Computed values

r2SCAN+U run on Fe4OF7 (Cm) finished: n(Fe 3d) per atom summed over filled states = 6.0, Fe 3d-band center vs. VBM (occupied states) = -4.23 eV, n(O 2p) per atom summed over filled states = 5.2, O 2p-band center vs. VBM (occupied states) = -3.63 eV, n(F 2p) per atom summed over filled states = 5.7, F 2p-band center vs. VBM (occupied states) = -5.70 eV
r2SCAN meta-GGA run on Ba3Au3Zn2 (Cmcm) finished: n(Ba 5p) per atom summed over filled states = 6.0, band center ε_5p − EF of occupied Ba states = -14.17 eV, n(Au 5d) per atom summed over filled states = 9.8, band center ε_5d − EF of occupied Au states = -4.64 eV, n(Zn 3d) per atom summed over filled states = 10, band center ε_3d − EF of occupied Zn states = -7.62 eV
r2SCAN meta-GGA run on CaBiTaO5 (Pbca) finished: n(Bi 6s) per atom summed over filled states = 1.7, Bi 6s-band center vs. VBM (occupied states) = -7.80 eV, n(Bi 6p) per atom summed over filled states = 1.4, Bi 6p-band center vs. VBM (occupied states) = -3.30 eV, n(Ta 5d) per atom summed over filled states = 2.4, Ta 5d-band center vs. VBM (occupied states) = -3.56 eV
r2SCAN meta-GGA run on YNi3Ga2 (P-62m) finished: n(Ga 4p) per atom summed over filled states = 2.5, band center ε_4p − EF of occupied Ga states = -3.28 eV
r2SCAN meta-GGA run on MgZnAl2 (Pnma) finished: n(Zn 3d) per atom summed over filled states = 9.9, band center ε_3d − EF of occupied Zn states = -8.25 eV, n(Al 3p) per atom summed over filled states = 2.8, band center ε_3p − EF of occupied Al states = -3.75 eV
r2SCAN+rVV10 run on Ba3B2S6 (C2/m) finished: n(Ba 5p) per atom summed over filled states = 6.0, Ba 5p-band center vs. VBM (occupied states) = -12.28 eV, n(B 2p) per atom summed over filled states = 2.3, n(S 3p) per atom summed over filled states = 4.9, S 3p-band center vs. VBM (occupied states) = -2.13 eV
r2SCAN meta-GGA run on Ti4ZnC2As (P-6m2) finished: n(As 4s) per atom summed over filled states = 1.6, band center ε_4s − EF of occupied As states = -11.46 eV, n(As 4p) per atom summed over filled states = 3.7, band center ε_4p − EF of occupied As states = -3.67 eV
r2SCAN meta-GGA run on Cu2C5NH4SBr (Pc) finished: n(C 2p) per atom summed over filled states = 2.6, C 2p-band center vs. VBM (occupied states) = -6.29 eV, n(S 3p) per atom summed over filled states = 4.5, S 3p-band center vs. VBM (occupied states) = -4.73 eV, n(Br 4p) per atom summed over filled states = 5.6, Br 4p-band center vs. VBM (occupied states) = -3.60 eV
r2SCAN+rVV10 run on Ba3MgUS6 (R-3c) finished: n(Ba 5p) per atom summed over filled states = 6.0, Ba 5p-band center vs. VBM (occupied states) = -13.05 eV, n(U 6d) per atom summed over filled states = 2.5, n(U 5f) per atom summed over filled states = 2.9, U 5f-band center vs. VBM (occupied states) = -1.08 eV, n(S 3p) per atom summed over filled states = 5.1
r2SCAN meta-GGA run on La7Ta3W4O30 (P-1) finished: n(W 5d) per atom summed over filled states = 3.0, W 5d-band center vs. VBM (occupied states) = -4.20 eV, n(O 2p) per atom summed over filled states = 4.8, O 2p-band center vs. VBM (occupied states) = -2.08 eV
r2SCAN+rVV10 run on RbHgSbSe3 (P21/c) finished: n(Rb 4p) per atom summed over filled states = 6.0, Rb 4p-band center vs. VBM (occupied states) = -10.77 eV, n(Hg 5d) per atom summed over filled states = 10, Hg 5d-band center vs. VBM (occupied states) = -6.58 eV, n(Sb 5s) per atom summed over filled states = 1.8, Sb 5s-band center vs. VBM (occupied states) = -8.22 eV
r2SCAN meta-GGA run on VNi12Ge3 (P4/mmm) finished: n(Ge 4p) per atom summed over filled states = 3.1, band center ε_4p − EF of occupied Ge states = -5.14 eV
r2SCAN+rVV10 run on Cs3Np3SnSe8 (R-3m) finished: n(Cs 5p) per atom summed over filled states = 6.0, band center ε_5p − EF of occupied Cs states = -9.27 eV, n(Np 6d) per atom summed over filled states = 2.0, n(Np 5f) per atom summed over filled states = 4.1, band center ε_5f − EF of occupied Np states = -0.92 eV, n(Sn 5s) per atom summed over filled states = 1.6
r2SCAN meta-GGA run on TiRuRhZn (F-43m) finished: n(Ti 3d) per atom summed over filled states = 2.8, band center ε_3d − EF of occupied Ti states = -2.18 eV, n(Ru 4d) per atom summed over filled states = 7.6, band center ε_4d − EF of occupied Ru states = -1.88 eV, n(Rh 4d) per atom summed over filled states = 8.4, band center ε_4d − EF of occupied Rh states = -2.58 eV
r2SCAN meta-GGA run on Y6C2Se2S (C2/m) finished: n(Y 4d) per atom summed over filled states = 2.0, n(C 2p) per atom summed over filled states = 3.4, band center ε_2p − EF of occupied C states = -2.27 eV, n(Se 4p) per atom summed over filled states = 4.6, band center ε_4p − EF of occupied Se states = -4.58 eV, n(S 3p) per atom summed over filled states = 4.6
r2SCAN+rVV10 run on Hg2SnBr8 (C2/m) finished: n(Hg 5d) per atom summed over filled states = 9.9, Hg 5d-band center vs. VBM (occupied states) = -5.95 eV, n(Sn 5s) per atom summed over filled states = 1.2, Sn 5s-band center vs. VBM (occupied states) = -7.98 eV, n(Sn 5p) per atom summed over filled states = 1.9, n(Br 4p) per atom summed over filled states = 5.4
r2SCAN meta-GGA run on Y4CuIn (P21/m) finished: n(In 5p) per atom summed over filled states = 2.6, band center ε_5p − EF of occupied In states = -1.64 eV
r2SCAN meta-GGA run on HgZn2TeO6 (C2/c) finished: n(Hg 5d) per atom summed over filled states = 9.9, Hg 5d-band center vs. VBM (occupied states) = -5.23 eV, n(Zn 3d) per atom summed over filled states = 9.9, Zn 3d-band center vs. VBM (occupied states) = -4.60 eV, n(Te 5s) per atom summed over filled states = 0.7, Te 5s-band center vs. VBM (occupied states) = -9.95 eV
r2SCAN meta-GGA run on MgHf2Nb (P4/mmm) finished: n(Hf 5d) per atom summed over filled states = 3.1, band center ε_5d − EF of occupied Hf states = -1.36 eV, n(Nb 4d) per atom summed over filled states = 4.5, band center ε_4d − EF of occupied Nb states = -1.35 eV
r2SCAN meta-GGA run on HfTi2NiIr2Al3 (Amm2) finished: n(Ir 5d) per atom summed over filled states = 7.9, band center ε_5d − EF of occupied Ir states = -3.44 eV, n(Al 3p) per atom summed over filled states = 2.4, band center ε_3p − EF of occupied Al states = -3.34 eV
r2SCAN+rVV10 run on barium zirconium sulfide (BaZrS3) (C2/m) finished: n(Ba 5p) per atom summed over filled states = 6.0, Ba 5p-band center vs. VBM (occupied states) = -12.63 eV, n(Zr 4d) per atom summed over filled states = 2.7, n(S 3p) per atom summed over filled states = 4.9, S 3p-band center vs. VBM (occupied states) = -2.17 eV
r2SCAN meta-GGA run on MgIn12Bi3 (P4/mmm) finished: n(Bi 6p) per atom summed over filled states = 3.0, band center ε_6p − EF of occupied Bi states = -2.82 eV
r2SCAN meta-GGA run on ThMo6S8 (R-3) finished: n(Th 6d) per atom summed over filled states = 2.2, n(Th 5f) per atom summed over filled states = 0.7, Th 5f-band center vs. VBM (occupied states) = -2.50 eV, n(Mo 4d) per atom summed over filled states = 5.2, Mo 4d-band center vs. VBM (occupied states) = -2.65 eV, n(S 3p) per atom summed over filled states = 4.5
r2SCAN meta-GGA run on Zr2GaGe3 (Amm2) finished: n(Ge 4s) per atom summed over filled states = 1.3, band center ε_4s − EF of occupied Ge states = -8.70 eV, n(Ge 4p) per atom summed over filled states = 2.7, band center ε_4p − EF of occupied Ge states = -3.26 eV